- 6H-perovskite Os₂Ba₃LiO₉: DFT (r2SCAN) E above hull 15 meV per atom, energy of cohesion 5.49 eV per atom, DOS at EF 0.30 per eV per atom, γ_band 10.5 mJ/(mol K²), crystallographic density Dx 7.60 g/cm3, ΔEf with SOC -2.194 eV per atom
- PdNiYSi₂ [I4̄m2, tetragonal]: DFT (r2SCAN) E above hull 32 meV per atom, energy of cohesion 5.33 eV per atom, DOS at EF 0.55 per eV per atom, γ_band 6.45 mJ/(mol K²), crystallographic density Dx 6.47 g/cm3
- In₃Ag₈La [P3m1, trigonal]: DFT (r2SCAN) E above hull 91 meV per atom, energy of cohesion 2.95 eV per atom, DOS at EF 0.27 per eV per atom, γ_band 7.7 mJ/(mol K²), crystallographic density Dx 9.02 g/cm3
- Sn₂Sc₆CO [Fm3̄m, cubic]: DFT (r2SCAN) E above hull 17 meV per atom, energy of cohesion 5.39 eV per atom, DOS at EF 0.51 per eV per atom, γ_band 11.9 mJ/(mol K²), crystallographic density Dx 4.95 g/cm3, ΔEf with SOC -1.278 eV per atom
- ScZrFeCo [F-43m]: DFT (r2SCAN) E above hull 99 meV per atom, energy of cohesion 4.93 eV per atom, DOS at EF 0.33 per eV per atom, γ_band 3.12 mJ/(mol K²), crystallographic density Dx 6.58 g/cm3
- Pt₄Fe₃Nb₂ [C2/m, monoclinic]: DFT (r2SCAN) E above hull 72 meV per atom, energy of cohesion 5.96 eV per atom, DOS at EF 0.60 per eV per atom, γ_band 12.60 mJ/(mol K²), crystallographic density Dx 14.17 g/cm3, ΔEf with SOC -0.442 eV per atom
- CuPt₁₂Hf₃ [P4/mmm, tetragonal]: DFT (r2SCAN) E above hull 0.0 meV per atom, energy of cohesion 6.60 eV per atom, DOS at EF 0.55 per eV per atom, γ_band 20.6 mJ/(mol K²), crystallographic density Dx 19.46 g/cm3, ΔEf with SOC -0.877 eV per atom
- CrTaZr [Imma, orthorhombic]: DFT (r2SCAN) E above hull 81 meV per atom, energy of cohesion 5.63 eV per atom, DOS at EF 1.06 per eV per atom, γ_band 7.53 mJ/(mol K²), crystallographic density Dx 9.77 g/cm3, ΔEf with SOC 0.072 eV per atom
- Sc4Co2Ir [R-3m]: DFT (r2SCAN) E above hull 138 meV per atom, energy of cohesion 5.08 eV per atom, DOS at EF 0.36 per eV per atom, γ_band 5.95 mJ/(mol K²), crystallographic density Dx 6.57 g/cm3, ΔEf with SOC -0.405 eV per atom
- YPdZnGe2 [I-4m2]: DFT (r2SCAN) E above hull 0.0 meV per atom, energy of cohesion 4.18 eV per atom, DOS at EF 0.20 per eV per atom, γ_band 2.30 mJ/(mol K²), crystallographic density Dx 7.50 g/cm3
- LaAg2 [Imma]: DFT (r2SCAN) E above hull 0.0 meV per atom, energy of cohesion 3.52 eV per atom, DOS at EF 0.80 per eV per atom, γ_band 5.64 mJ/(mol K²), crystallographic density Dx 8.04 g/cm3
- Mo₅W [C2/m, monoclinic]: DFT (r2SCAN) E above hull 3 meV per atom, energy of cohesion 6.02 eV per atom, DOS at EF 0.51 per eV per atom, γ_band 7.20 mJ/(mol K²), crystallographic density Dx 11.71 g/cm3, ΔEf with SOC 0.005 eV per atom